Calculations on AgAu<sub>2</sub>RbS<sub>2</sub> (space group C2/m) with r²SCAN+rVV10 yield a gap slope with pressure of -98.7 meV/GPa, a calculated gap slope with log volume of 1.80 eV, a calculated least direct gap slope with log volume of 2.86 eV and a hydrostatic bulk modulus of 18.2 GPa.

Calculations on Ca<sub>4</sub>NPSe (space group Cmcm) with r2SCAN yield a gap slope with pressure of -46.2 meV/GPa, a calculated gap slope with log volume of 2.78 eV, a calculated least direct gap slope with log volume of 2.44 eV and a hydrostatic bulk modulus of 60.2 GPa.

Calculations on AgSiF5 (space group C2/c) with r2SCAN yield a gap slope with pressure of 11.2 meV/GPa, a calculated gap slope with log volume of -0.30 eV, a calculated least direct gap slope with log volume of -0.53 eV and a hydrostatic bulk modulus of 27.1 GPa.

With r²SCAN+U, we obtain for apatite-type Ba<sub>5</sub>FMn<sub>3</sub>O<sub>12</sub> a gap slope with pressure of 6.4 meV/GPa, a calculated gap slope with log volume of -0.42 eV, a calculated least direct gap slope with log volume of -0.39 eV, a log moment slope with log volume of 0.13 and a hydrostatic bulk modulus of 66.0 GPa.

With r2SCAN, we obtain for marcasite-type OsTe<sub>2</sub> a gap slope with pressure of 6.3 meV/GPa, a calculated gap slope with log volume of -0.81 eV, a calculated least direct gap slope with log volume of -2.26 eV and a hydrostatic bulk modulus of 129 GPa.

With r2SCAN, we obtain for N<sub>3</sub>NbSr<sub>2</sub> (space group Cmc2<sub>1</sub>) a gap slope with pressure of 41.3 meV/GPa, a calculated gap slope with log volume of -3.56 eV, a calculated least direct gap slope with log volume of -1.18 eV and a hydrostatic bulk modulus of 86.2 GPa.

With r²SCAN+rVV10, we obtain for Br<sub>6</sub>Rb<sub>2</sub>Ti (space group Fm-3m) a gap slope with pressure of -42.8 meV/GPa, a calculated gap slope with log volume of 0.75 eV, a calculated least direct gap slope with log volume of 0.67 eV and a hydrostatic bulk modulus of 17.6 GPa.

With r²SCAN+rVV10, we obtain for S<sub>3</sub>SeW<sub>2</sub> (space group Pm) a gap slope with pressure of -90.7 meV/GPa, a calculated gap slope with log volume of 3.46 eV, a calculated least direct gap slope with log volume of 0.51 eV and a hydrostatic bulk modulus of 38.2 GPa.

Calculations on double perovskite Ca<sub>2</sub>InO<sub>6</sub>Ta with r2SCAN yield a gap slope with pressure of 31.0 meV/GPa, a calculated gap slope with log volume of -5.10 eV, a calculated least direct gap slope with log volume of -5.29 eV and a hydrostatic bulk modulus of 165 GPa.

Calculations on C<sub>8</sub>H<sub>10</sub>K<sub>2</sub>O<sub>10</sub> (space group P2<sub>1</sub>/c) with r²SCAN+rVV10 yield a gap slope with pressure of 0.4 meV/GPa, a calculated gap slope with log volume of -0.01 eV, a calculated least direct gap slope with log volume of 0.03 eV and a hydrostatic bulk modulus of 24.8 GPa.

Calculations on C4H14Br2N2NiO6 (space group P21/c) with r²SCAN+U+rVV10 yield a gap slope with pressure of 20.7 meV/GPa, a calculated gap slope with log volume of -0.54 eV, a log moment slope with log volume of -0.02 and a hydrostatic bulk modulus of 26.1 GPa.

Calculations on GaIn<sub>3</sub>O<sub>6</sub> (space group R-3) with r2SCAN yield a gap slope with pressure of 40.3 meV/GPa, a calculated gap slope with log volume of -7.16 eV, a calculated least direct gap slope with log volume of -6.50 eV and a hydrostatic bulk modulus of 177 GPa.

With r²SCAN+rVV10, we obtain for GeSe<sub>2</sub>Sr (space group C2/c) a gap slope with pressure of -85.6 meV/GPa, a calculated gap slope with log volume of 3.02 eV, a calculated least direct gap slope with log volume of 3.17 eV and a hydrostatic bulk modulus of 35.3 GPa.

With r²SCAN+U, we obtain for FO<sub>5</sub>V<sub>3</sub> (space group Pm) a gap slope with pressure of -19.1 meV/GPa, a calculated gap slope with log volume of 3.83 eV, a calculated least direct gap slope with log volume of 2.95 eV, a log moment slope with log volume of 0.37 and a hydrostatic bulk modulus of 201 GPa.

With r²SCAN+rVV10, we obtain for GeS (space group I4/m) a gap slope with pressure of -150 meV/GPa, a calculated gap slope with log volume of 3.00 eV, a calculated least direct gap slope with log volume of 2.45 eV and a hydrostatic bulk modulus of 20.1 GPa. Measurements on GeS (alpha-SnS type, Pnma) find a bulk modulus of 40.7 GPa.

Calculations on Fe<sub>3</sub>O<sub>8</sub>Te (space group P2) with r²SCAN+U yield a gap slope with pressure of 8.8 meV/GPa, a calculated gap slope with log volume of -1.68 eV, a calculated least direct gap slope with log volume of -2.07 eV, a log moment slope with log volume of 0.17 and a hydrostatic bulk modulus of 191 GPa.

With r²SCAN+rVV10, we obtain for AlF<sub>5</sub>In<sub>2</sub> (space group C2/c) a gap slope with pressure of -195 meV/GPa, a calculated gap slope with log volume of 4.70 eV, a calculated least direct gap slope with log volume of 3.68 eV and a hydrostatic bulk modulus of 24.1 GPa.

With r2SCAN, we obtain for AlO<sub>6</sub>Ta<sub>2</sub> (space group P4<sub>2</sub>/mnm) a gap slope with pressure of -1.7 meV/GPa, a calculated gap slope with log volume of 0.44 eV, a calculated least direct gap slope with log volume of 0.27 eV, a log moment slope with log volume of 0.17 and a hydrostatic bulk modulus of 258 GPa.

Calculations on GeK<sub>3</sub>Se<sub>3</sub> (space group C2/m) with r²SCAN+rVV10 yield a gap slope with pressure of 30.2 meV/GPa, a calculated gap slope with log volume of -0.63 eV, a calculated least direct gap slope with log volume of -0.81 eV and a hydrostatic bulk modulus of 21.0 GPa.

With r²SCAN+rVV10, we obtain for CdMgTe<sub>2</sub> (space group I-42d) a gap slope with pressure of 99.8 meV/GPa, a calculated gap slope with log volume of -4.04 eV, a calculated least direct gap slope with log volume of -4.04 eV and a hydrostatic bulk modulus of 40.5 GPa.

Calculations on antiperovskite Sr3SbN (space group Pm-3m) with r²SCAN+rVV10 yield a gap slope with pressure of -40.3 meV/GPa, a calculated gap slope with log volume of 2.09 eV, a calculated least direct gap slope with log volume of 2.09 eV and a hydrostatic bulk modulus of 51.9 GPa.

Calculations on Mo<sub>2</sub>O<sub>11</sub>V<sub>2</sub> (space group R-3m) with r²SCAN+rVV10 yield a gap slope with pressure of 9.0 meV/GPa, a calculated gap slope with log volume of -0.46 eV, a calculated least direct gap slope with log volume of -0.58 eV and a hydrostatic bulk modulus of 51.3 GPa.

Calculations on O<sub>6</sub>PtRu<sub>2</sub> (space group P-3m1) with r2SCAN yield a gap slope with pressure of -0.8 meV/GPa, a calculated gap slope with log volume of 0.13 eV, a calculated least direct gap slope with log volume of 0.13 eV, a log moment slope with log volume of 0.70 and a hydrostatic bulk modulus of 168 GPa.

With r2SCAN, we obtain for CuP<sub>2</sub>YZn (space group P3m1) a gap slope with pressure of -24.0 meV/GPa, a calculated gap slope with log volume of 2.37 eV, a calculated least direct gap slope with log volume of 1.31 eV and a hydrostatic bulk modulus of 98.8 GPa.

With r2SCAN, we obtain for ScO2 (space group C2/m) a gap slope with pressure of 17.3 meV/GPa, a calculated gap slope with log volume of -3.29 eV, a calculated least direct gap slope with log volume of -3.00 eV and a hydrostatic bulk modulus of 190 GPa.

With r²SCAN+U, we obtain for BiCoF5 (space group C2/c) a gap slope with pressure of -12.3 meV/GPa, a calculated gap slope with log volume of 1.09 eV, a calculated least direct gap slope with log volume of 1.67 eV, a log moment slope with log volume of 0.03 and a hydrostatic bulk modulus of 88.6 GPa.

Calculations on SrCu3O4 (space group Pm-3n) with r2SCAN yield a gap slope with pressure of -2.7 meV/GPa, a calculated gap slope with log volume of 0.42 eV, a calculated least direct gap slope with log volume of 0.02 eV, a log moment slope with log volume of 0.21 and a hydrostatic bulk modulus of 155 GPa.

Calculations on AsCuNi<sub>2</sub>O<sub>6</sub> (space group R3) with r²SCAN+U yield a gap slope with pressure of 3.0 meV/GPa, a calculated gap slope with log volume of -0.58 eV, a calculated least direct gap slope with log volume of -0.58 eV, a log moment slope with log volume of 0.14 and a hydrostatic bulk modulus of 196 GPa.

With r²SCAN+rVV10, we obtain for InS (space group R3m) a gap slope with pressure of -33.3 meV/GPa, a calculated gap slope with log volume of 0.93 eV, a calculated least direct gap slope with log volume of 0.93 eV and a hydrostatic bulk modulus of 27.8 GPa.

With r2SCAN, we obtain for LiYSe2 (space group R-3m) a gap slope with pressure of -95.7 meV/GPa, a calculated gap slope with log volume of 4.13 eV, a calculated least direct gap slope with log volume of 1.98 eV and a hydrostatic bulk modulus of 43.2 GPa.

With r²SCAN+rVV10, we obtain for La<sub>2</sub>OTe<sub>2</sub> (space group Ibam) a gap slope with pressure of -50.3 meV/GPa, a calculated gap slope with log volume of 3.17 eV, a calculated least direct gap slope with log volume of 3.11 eV and a hydrostatic bulk modulus of 63.1 GPa.

With r²SCAN+U, we obtain for HfNiO<sub>6</sub>Te (space group P-31c) a gap slope with pressure of 26.5 meV/GPa, a calculated gap slope with log volume of -3.52 eV, a calculated least direct gap slope with log volume of -3.71 eV, a log moment slope with log volume of 0.00 and a hydrostatic bulk modulus of 133 GPa.